{"formula": "Bi6UO12", "sg": "R-3", "xc": "r²SCAN", "field gradient Vzz (Bi) [×10²¹ V/m²]": -30.1, "field gradient's asymmetry (Bi)": 0.57, "quadrupole coupling size (Bi) [MHz]": 307, "highest NQR line (Bi) [MHz]": 49.9, "field gradient Vzz (U) [×10²¹ V/m²]": 1.63, "field gradient's asymmetry (U)": 0.00}
{"formula": "Mg5In4Ga", "sg": "No. 123", "case": "neutral In vacancy (VIn) (site 2 of 2), calculated in a cell of 40 atoms", "xc": "r²SCAN+D3(BJ)-ATM", "remark": "doubtful", "density of states within about 0.4 eV of the Fermi level [states/eV per atom]": 0.359}
{"formula": "La3TaO7", "sg": "No. 2", "case": "conduction electrons", "xc": "r²SCAN+SOC", "Seebeck coefficient at 600 K (doping 1e+18 per cm³) [μV/K]": -707, "Seebeck coefficient at 600 K (doping 1e+19 per cm³) [μV/K]": -508, "Seebeck coefficient at 600 K (doping 1e+20 per cm³) [μV/K]": -310, "Seebeck coefficient at 600 K (doping 1e+21 per cm³) [μV/K]": -117}
{"formula": "Na2AgPuBr6", "sg": "No. 14", "xc": "r²SCAN+U", "field gradient Vzz (Na) [×10²¹ V/m²]": -0.45, "field gradient's asymmetry (Na)": 0.91, "quadrupole coupling size (Na) [MHz]": 1.13, "highest NQR line (Na) [MHz]": 0.635, "field gradient Vzz (Ag) [×10²¹ V/m²]": 3.91, "field gradient's asymmetry (Ag)": 0.51}
{"formula": "Sc2ZrPt2", "sg": "P4/mbm", "xc": "r²SCAN", "field gradient Vzz (Sc) [×10²¹ V/m²]": -3.10, "field gradient's asymmetry (Sc)": 0.89, "quadrupole coupling size (Sc) [MHz]": 16.5, "highest NQR line (Sc) [MHz]": 3.23, "field gradient Vzz (Zr) [×10²¹ V/m²]": 8.01, "field gradient's asymmetry (Zr)": 0.00}
{"formula": "PbHgSSe", "sg": "P3m1", "xc": "PBEsol", "elastic constant C13 [GPa]": 37.52, "elastic constant C33 [GPa]": 75.71, "elastic constant C44 [GPa]": 11.94, "Poisson's ratio (Hill average)": 0.363, "longitudinal speed of sound in a polycrystal [km/s]": 2.975, "transverse speed of sound in a polycrystal [km/s]": 1.379}
{"formula": "anti-Ruddlesden–Popper Ca4Bi2O", "xc": "HSE06+SOC", "undoped Seebeck coefficient (900 K) [μV/K]": 28}
{"formula": "MgPtCm2O6", "sg": "No. 14", "xc": "r²SCAN shifted to the HSE06 gap", "refractive index at 589 nm (at 54° from c)": 2.28, "refractive index at 589 nm (at 19° from a)": 2.31, "refractive index at 589 nm (along b)": 2.32}
{"formula": "Au8In3Sn", "sg": "No. 8", "xc": "r²SCAN", "electrons per atom (filled shells, Au 5d)": 9.7, "band centre from the Fermi level (filled shells, Au 5d) [eV]": -4.62, "electrons per atom (filled shells, In 5s)": 1.4, "band centre from the Fermi level (filled shells, In 5s) [eV]": -5.52, "electrons per atom (filled shells, In 5p)": 2.1, "band centre from the Fermi level (filled shells, In 5p) [eV]": -3.67}
{"formula": "stannous sulfide (SnS)", "sg": "No. 38", "xc": "r²SCAN+rVV10", "states at the Fermi level [per eV per atom]": 0.041}
{"formula": "BaV2F12", "sg": "C2", "xc": "r²SCAN+rVV10 and r²SCAN", "elastic constant (C44) [GPa]": 0.5, "elastic constant (C55) [GPa]": 9.0, "elastic constant (C66) [GPa]": 7.7, "elastic constant (C15) [GPa]": -1.5, "elastic constant (C25) [GPa]": -0.3, "elastic constant (C35) [GPa]": -1.8}
{"formula": "Sr3Pd8Cu", "sg": "No. 160", "xc": "r²SCAN", "reflectance (450 nm) [%]": 48, "reflectance (550 nm) [%]": 53, "reflectance (633 nm) [%]": 56, "reflectance (650 nm) [%]": 57}